Computed values

LaIrIn<sub>5</sub> (P4/mmm, No. 123) was studied in LDA, where its cell volume V equals 159.1 Å³ and its number of formula units Z equals 1. ZnH<sub>2</sub>SeO<sub>5</sub> (C2/c, No. 15) was studied in MACE-MPA-0 (machine-learned potential), where its cell volume V equals 412.2 Å³, its number of atoms in the cell equals 36 and its volume per atom equals 11.45 Å³. Ti<sub>4</sub>Ta<sub>3</sub>C<sub>4</sub>N<sub>3</sub> (R-3m, No. 166) was studied in r²SCAN, where its cell volume V (hexagonal axes, Z = 3) equals 433.0 Å³. TaNbGe<sub>2</sub> (R-3m, No. 166) was studied in PBEsol, where its cell volume V (hexagonal axes) equals 210.5 Å³ and its number of formula units Z equals 3. Within r2SCAN+rVV10, CdAs<sub>2</sub>O<sub>6</sub> (cadmium metaarsenate) (P321, No. 150) is found to have a cell volume V of 282.4 Å³ and a number of formula units Z of 3. Ti<sub>5</sub>Ag<sub>4</sub> (I4/mmm, No. 139) was studied in r²SCAN, where its cell volume V (18 atoms) equals 308.5 Å³ and its volume per atom equals 17.14 Å³. Cu3BiS4 (I-42m) was studied in PBEsol, where its cell volume V equals 314.5 Å³, its number of formula units Z equals 2 and its volume per atom equals 19.66 Å³. Y<sub>2</sub>Ni<sub>4</sub>Si<sub>2</sub>AsP (Amm2, No. 38) was studied in BLYP, where its cell volume V equals 317.1 Å³ and its number of formula units Z equals 2.